Crystal  Space group  Method  Result
Sr₂LuAsO₆  C2/m  r2SCAN  volume of the unit cell (Z = 2) 252.2 Å³
rubidium lithium manganese oxide Rb₃LiMnO₄  C2/c  PBE+U  volume of the unit cell (36 atoms) 678.6 Å³; volume per atom 18.85 Å³
barium mercury arsenide Ba₂HgAs₂  Cmc2₁  PBEsol  volume of the unit cell 628.5 Å³; number of formula units Z 4
K₄AsBr  I4₁/amd  r²SCAN+rVV10  volume of the unit cell 955.7 Å³; number of formula units Z 4
Ti2Zn3Al3  Pmmm  PBEsol  volume of the unit cell (Z = 1) 117.8 Å³; volume per atom 14.73 Å³
Ni3Ti-type ZrPd₃  -  r2SCAN  volume of the unit cell 256.0 Å³; number of formula units Z 4
barium neodymium zinc oxide BaNd₂ZnO₅  I4/mcm  HSEsol  volume of the unit cell (36 atoms) 513.4 Å³
Ag₃SbSe₄  I4̄2m  r²SCAN+rVV10  volume of the unit cell (Z = 2) 434.1 Å³
Lu₂Ge₂O₇  C2/m  HSE06  volume of the unit cell (Z = 2) 300.5 Å³; volume per atom 13.66 Å³
strontium zirconium palladium arsenide SrZrPd₂As₂  R3m  PBEsol  volume of the unit cell (hexagonal axes) 385.7 Å³; number of atoms in the cell 18
lanthanum palladium oxide La₃Pd₂O₇  I4/mmm  r2SCAN  volume of the unit cell 331.3 Å³; number of atoms in the cell 24; volume per atom 13.81 Å³
lithium magnesium chloride Li₂MgCl₄  Cmmm  r2SCAN  volume of the unit cell 273.3 Å³; number of atoms in the cell 14; volume per atom 19.52 Å³